r2SCAN gives tetragonal FeNi9Cu2 [P4/mmm] a product of resistivity and electron mean free path along the least favourable axis of 9.19 ×10⁻¹⁶ Ω m² and a current spin polarization of 68 %.
r2SCAN predicts that hexagonal Zr3Ti4 [P63/m] has a mean net atomic charge of Zr from Bader analysis of -0.30 e.
r2SCAN with HSE06 band edges gives a Mg_Cu center in tetragonal CaCuN [P42/mmc] (remark: further charges may be stable) a (+1/0) defect level above the top of the valence band of 1.37 eV and a (+1/0) defect level below the bottom of the conduction band of 0.01 eV.
r2SCAN gives Ca2YSbO6 [R3] a centre of the most intense infrared absorption band of 368 cm^-1, a highest infrared intensity among the vibrational modes of 2397 km/mol, a total infrared absorption intensity of 7923 km/mol and a frequency of the highest polar LO mode of 728 cm^-1.
r2SCAN predicts that monoclinic Mg6Pd3Ag [P21/m] has a DOS(EF) of 0.32 per eV per atom.
r2SCAN+rVV10 gives RbVP2S7 [C2] a F_vib including zero-point energy at 50 K of 46 meV/atom, a F_vib including zero-point energy at 100 K of 42 meV/atom, a F_vib including zero-point energy at 200 K of 26 meV/atom, a F_vib including zero-point energy at 298 K of 0.0 meV/atom, a F_vib including zero-point energy at 600 K of -118 meV/atom and a F_vib including zero-point energy at 1000 K of -333 meV/atom.
HSE06 predicts that TlY2CuSe4 [Cmcm] has a double refraction at 248 nm calculated from HSE06 hybrid-functional bands of 0.497 and a n(248 nm, HSE06) of 2.81.
r2SCAN predicts that monoclinic Y2Fe2Ga2C [C2/m] has a magnetic moment per atom of 0.0 μ_B/atom.
r2SCAN gives monoclinic K4Na4Mg7CdH24 [C2/m] a heat of formation of -0.3 eV/atom.
r2SCAN+rVV10 predicts that Fe3P [I-4] has a magnetic moment per atom of 1.7 μ_B/atom. As measured, it has a saturation moment per atom of 1.38 μB.
r2SCAN+rVV10 predicts that CsGdZnSe3 [Cmcm] (at 600 K) has a median vg of heat-carrying phonons along the κ_max direction of 1.3 km s⁻¹ and a median phonon scattering time for heat-carrying modes in the direction of best heat conduction of 4.4 ps.
r2SCAN gives K2Sr(SO4)2 [C2] a theoretical minimum direct band gap of 6.84 eV.
r2SCAN+rVV10 predicts that triclinic C13H18ClNO [P-1] has a m*_DOS (electrons) of 8.8 m0, an effective DOS Nc (T = 300 K) of 6.5e+20 cm^-3, an energy separation between the two lowest conduction bands of 0.02 eV, a hole effective mass mh* of 32 m0, a density-of-states mass md* for holes of 15 m0 and a hole effective density of states (Nv) at 300 K of 1.5e+21 cm^-3.
r2SCAN predicts that rhombohedral InNb3(PO4)6 [R3] has an E_hull of 0.0 meV/atom, an atomisation energy per atom of 5.79 eV/atom and a density ρ of 3.28 g/cm3.
r2SCAN predicts that orthorhombic Ca2Ir3Al9 [Cmcm] has a product of resistivity and electron mean free path along the least favourable axis of 35.1 ×10⁻¹⁶ Ω m².
r2SCAN gives cubic ZrPd3 [Pm-3m] (remark: metallic, and in good metals electrons carry most of the heat) an electronic thermal conductivity from the Wiedemann–Franz law at 300 K of 45 W m-1 K-1, a bulk/shear modulus ratio of 2.29, a longitudinal acoustic velocity of 5.27 km s⁻¹, a vt of 2.77 km s⁻¹, a Debye velocity of 3.10 km s⁻¹, a Debye temp. of 366 K and an amorphous limit of the lattice thermal conductivity of 0.95 W m-1 K-1.
r2SCAN gives orthorhombic YNiCu2 [Cmcm] a DOS(EF) of 0.46 per eV per atom.
r2SCAN with HSE06 band edges predicts that a V_Mg center in orthorhombic Ba4MgSi2N6 [Fddd] has an unpaired-electron count n_unp at a net charge of +3 of 1, an unpaired-electron count n_unp at a net charge of 0 of 2, an unpaired-electron count n_unp at a net charge of -1 of 1 and an unpaired-electron count n_unp at a net charge of -2 of 0.00.
r2SCAN+rVV10 predicts that monoclinic GaTeI7 [Pc] has a CBM effective mass of 1.20 m0.
r2SCAN gives LiSr4B3N6 [Im-3m] an electron Fröhlich coupling constant of 3.66, an electron-polaron binding energy Eb of 120 meV, a polaron effective mass m*p (electron) of 0.88 m0, a hole Fröhlich parameter αh of 5.30, a binding energy E_pol of a hole polaron of 178 meV and a h⁺ polaron eff. mass of 3.9 m0.
r2SCAN gives Ti2Nb3Mo2 [C2/m] an ε″ (interband, 0.5 eV) of 149, an ε″ (interband, 0.75 eV) of 79, an ε″ (interband, 1 eV) of 52, an ε″ (interband, 1.25 eV) of 38, an ε″ (interband, 1.5 eV) of 28 and an ε″ (interband, 2 eV) of 24.
r2SCAN predicts that Mg14CuSb [P-6m2] has a DOS(EF) of 0.39 per eV per atom.
r2SCAN with HSE06 band edges gives a F_O center in rhombohedral SrGa2As2O7 [R32] (3b site (0, 0, 0.5), under growth conditions most favorable to the defect) (remark: The perfect crystal gains by a distortion that a defect or a carrier set off in another calculation, so it is probably unstable at 0 K, and these numbers are for the undistorted form) a defect formation energy at the valence band maximum (q = +1) of -1.04 eV, a defect formation energy at the valence band maximum (q = 0) of 2.98 eV and a defect formation energy at the valence band maximum (q = -1) of 5.42 eV.
r2SCAN predicts that Be3N [P6322] has a magnetic moment per atom of 0.0 μ_B/atom.